Simulation summary

Within HSE06, as a correction to r2SCAN+rVV10, the (010) facet of Al$_{3}$YN$_{4}$ in Cm is found to have a HSE06 E$_{vac}$ − E$_{VBM}$ at the most stable surface of 4.47 eV and an E$_{vac}$ − E$_{C}$ (HSE06) of 0.75 eV.